[r²SCAN] Cr4Al23 (space group P63/mmc): unit cell volume = 820.7 Å³, number of formula units Z = 2, volume per atom = 15.20 Å³
[r²SCAN] SrMgH₄ (space group Cmc2₁): unit cell volume = 297.4 Å³, number of formula units Z = 4
[rigid-ion Morse (force field)] ZnSnO3 (space group C2/m): unit cell volume (Z = 4) = 242.4 Å³
[GGA-PBE] spinel cadmium ferrite (remark: not the ground state): unit cell volume = 685.1 Å³, number of atoms in the cell = 56, volume per atom = 12.23 Å³
[r²SCAN] AgZn₅C₃ (space group P1): unit cell volume (72 atoms) = 968.4 Å³
[r2SCAN+rVV10] Ge2As2S2Te3 (space group R3m): unit cell volume (hexagonal axes) = 675.4 Å³, number of formula units Z = 3
[r²SCAN] ScGa₃Al₂ (space group P3̄m1): unit cell volume (Z = 8) = 800.6 Å³
[HSEsol] Al₃₂BiSb₁₅P₁₆ (space group I4̄): unit cell volume = 3089 Å³, number of formula units Z = 2
[r²SCAN] AuAsF₆ (space group F4̄3m): unit cell volume = 478.1 Å³, number of formula units Z = 4
[r2SCAN0] Ba₇Sr₈LaO₁₆ (space group R3̄m): unit cell volume (hexagonal axes) = 1789 Å³, number of formula units Z = 3
[GGA-PBE] ordered Ta₀.₂₅Nb₀.₇₅N (space group P3m1): unit cell volume (8 atoms) = 105.6 Å³
[GGA-PBEsol] calcium hexafluorozirconate (space group R3̄): unit cell volume (hexagonal axes) = 461.6 Å³, number of atoms in the cell = 24, volume per atom = 19.23 Å³
[r²SCAN] Ca₆MgCu₂₂ (space group Fm3̄m): unit cell volume (Z = 4) = 1835 Å³, volume per atom = 15.82 Å³
[PET-OMAD-S+D3(BJ) (machine-learned potential)] TlZnInI₂Br₄ (space group C2): unit cell volume = 575.9 Å³, number of formula units Z = 2
[MEAM (force field)] Ni₂Fe₃ (space group Immm): unit cell volume = 115.9 Å³, number of atoms in the cell = 10
[HSE06] RbKNaBi (space group F4̄3m): unit cell volume = 585.6 Å³, number of formula units Z = 4